Calculated properties

Formula & Space group & Theory & Remark & Magnetic moment per formula unit [μB] \\
\hline
orthorhombic AlCaLaO$_4$ & Cmcm, no. 63 & r2SCAN & - & 0.00 \\
orthorhombic GeTe$_4$Zr & Cmc2$_1$, no. 36 & r2SCAN+D4 & - & 0.00 \\
tetragonal IrRu$_3$Si$_2$ & P4/mmm, no. 123 & PBE & - & 0.00 \\
PuCl2 & P42/mnm & r2SCAN+rVV10 & - & 6.0 \\
trigonal Hf$_2$O$_6$V & P$\bar{3}$m1, no. 164 & r2SCAN & another spin order may be lower & 1.00 \\
Hf6Fe5Cu & Immm & r2SCAN & - & 0.00 \\
PbNb2O6 & P21/c & r2SCAN & - & 0.00 \\
tetragonal BrHSr & P4/nmm, no. 129 & PBE & - & 0.00 \\
cubic FeLuO$_6$Sr$_2$ & Fm$\bar{3}$m, no. 225 & TM & not the ground state & 3.0 \\
rhombohedral Mg$_3$MoO$_6$ & R$\bar{3}$, no. 148 & r2SCAN+rVV10 & - & 0.00 \\
monoclinic GaO$_4$Sb & P2$_1$/c, no. 14 & r2SCAN+rVV10 & - & 0.00 \\
tetragonal Ag$_7$Mo & I4/mmm, no. 139 & LDA & not the ground state & 0.00 \\
hexagonal NiYbZn & P$\bar{6}$2m, no. 189 & PBE & - & 0.00 \\
tetragonal AgGaMg$_2$S$_4$ & I$\bar{4}$2m, no. 121 & HSE06 & - & 0.00 \\
AlTiN2 & R-3m & r2SCAN & - & 0.00 \\
tetragonal C$_2$Si$_2$U$_3$ & I4/mmm, no. 139 & r2SCAN & the magnetic order is undecided & 6.86 \\
RaBa3Ta2O9 & P321 & r2SCAN & - & 0.00 \\
Li7O2F3 & I4/mmm & r2SCAN+rVV10 & - & 0.00 \\
cubic P$_4$Rb$_8$W & Fd$\bar{3}$m, no. 227 & r2SCAN+rVV10 & - & 0.00 \\
CaFeTi(PO4)3 & R3c & HSE06 & - & 0.00 \\
hexagonal BaLiP & P$\bar{6}$m2, no. 187 & r2SCAN & - & 0.00 \\
monoclinic In$_3$S$_6$Sc & Pm, no. 6 & r2SCAN+rVV10 & - & 0.00 \\
tetragonal OScSr & P4/nmm, no. 129 & r2SCAN & the magnetic order is undecided & 0.11 \\
trigonal Mn$_2$Sb$_2$Yb & P$\bar{3}$m1, no. 164 & r2SCAN & - & 0.00 \\
tetragonal GeHfO$_6$Sr$_2$ & I4$_1$/amd, no. 141 & PBEsol & - & 0.00 \\
cubic CrSe$_2$ & Pa$\bar{3}$, no. 205 & LDA & another spin order may be lower & 2.13 \\
cubic CuLiS & F$\bar{4}$3m, no. 216 & r2SCAN & - & 0.00 \\
orthorhombic B$_4$OsPu & Cmmm, no. 65 & PBEsol+SOC & not the ground state & 3.86 \\
O3-CrLiO$_2$ & - & r2SCAN+U & - & 0.00 \\
L10 MnPd & P4/mmm, no. 123 & r2SCAN & - & 0.00 \\
rhombohedral Ni$_5$O$_8$ & R$\bar{3}$m, no. 166 & r2SCAN & - & 0.00 \\
monoclinic GeMn$_2$O$_6$ & C2/m, no. 12 & HSE06 & - & 6.00 \\